First-principles data

Calculations on monoclinic molybdenum(IV) oxide (P2_1/c, no. 14) with r²SCAN+rVV10 yield a conventional cell volume of 130.6 Å³ and a number of formula units Z of 4. Calculations on orthorhombic BrCN (Imm2, no. 44) with r²SCAN+D3(BJ) yield a conventional cell volume (6 atoms) of 144.7 Å³ and a volume per atom of 24.12 Å³. Calculations on orthorhombic PtTe5V (Cmcm, no. 63) with r²SCAN+rVV10 yield a conventional cell volume of 751.0 Å³ and a number of formula units Z of 4. Calculations on MoPt3 (Pmmn) with MEAM (force field) yield a conventional cell volume (8 atoms) of 119.1 Å³. Calculations on tetragonal AsIn2P (P-4m2, no. 115) with GFN1-xTB (tight binding) yield a conventional cell volume of 109.0 Å³, a number of atoms in the cell of 4 and a volume per atom of 27.25 Å³. With r²SCAN+rVV10, we obtain for monoclinic GeRbS3Tl (C2/m, no. 12) a conventional cell volume (Z = 4) of 678.7 Å³. With r²SCAN+rVV10, we obtain for tetragonal Cd4MnS4Se (I-4, no. 82) a conventional cell volume of 497.0 Å³ and a number of atoms in the cell of 20. Calculations on monoclinic dipotassium tetrabromopalladate (C2/m, no. 12) with r²SCAN+rVV10 yield a conventional cell volume of 447.3 Å³ and a number of formula units Z of 2.